DFT results

With HSE06, we obtain for BeCdPb₂S₄ (space group P3m1) (fixed Pb₂CdBeSe₄ cell) a m_e* of 0.88 m0.
Calculations on HgNbHSe2 (space group P-6m2) with HSE06 yield a calculated bandgap of 0.9 eV.
Calculations on a neutral As-site vacancy (VAs) (site 3 of 5) in In₆As₅Sb (space group C2) (pure-element reservoirs, 36-atom supercell) with r2SCAN yield a formation enthalpy of 2.8 eV.
With r2SCAN+U, we obtain for PtCu₂Ho₂Ba₃O₁₀ (space group C2/m) a net magnetic moment excluding 4f moments of 0.00 μB per formula unit.
With HSE06+D3(BJ), we obtain for Mo₂PtReS₈ (space group P-6m2) a magnetic moment per atom of 0.1 μB/atom.
Calculations on AgFrF₅ (space group C2/m) (biaxially strained by -1% in the (010) plane) with r2SCAN yield a lowest zone-centre optic mode frequency (negative when imaginary) of 54.93 cm⁻¹.
Calculations on Ag on the In site (AgIn) in In₃AgP₂Te₂ (space group P-4m2) (crystallographic site 1d, (x, y, z) = (0, 0, 0.5)) with r2SCAN+rVV10 with HSE06 band edges (remark: further charges may be stable) yield an ε(0/-) − E_v of 0.05 eV, an E_c − ε(0/-) of 0.68 eV, an ε(-/2-) − E_v of 0.20 eV and an E_c − ε(-/2-) of 0.52 eV.
With HSE06, we obtain for a tetragonal copper gallium diselenide (110)/tetragonal AlGaAs₂(100) [zincblende (110)] stack (remark: not checked against measurements) a valence band offset ΔE_v (positive if lower in the substrate) of -0.14 eV and a conduction band offset ΔE_c (positive if lower in the substrate) of -0.53 eV.
Calculations on interstitial O next to interstitial O in diamond cubic Si (space group Fd-3m) with HSE06 yield a complex binding energy for Fermi energy at the valence band edge (positive = bound) of 0.39 eV, a complex binding energy for Fermi energy at mid-gap (positive = bound) of 0.39 eV, a complex binding energy for Fermi energy at the conduction band edge (positive = bound) of 0.39 eV and a complex binding energy for neutral defects (positive = bound) of 0.39 eV.
With SevenNet-0 (machine-learned potential), we obtain for Ru4Cu3NiP4 (space group P-43m) (on the lattice of Ru4NiPd3P4) a lowest zone-centre optic mode frequency (negative when imaginary) of 42.54 cm⁻¹.
With r2SCAN+rVV10, we obtain for P6/mmm LaGa2(10-12) on P4/nmm SrHBr(001) a minimum interfacial distance of 3.32 Å and an interfacial dipole energy of -0.19 eV.
With MACE-MPA-0 (machine-learned potential), we obtain for the (1 0 0) surface plane of CuBaSe₂ (space group P4/nmm) (film 9.1 angstroms in thickness) a specific surface energy of 0.5 J/m².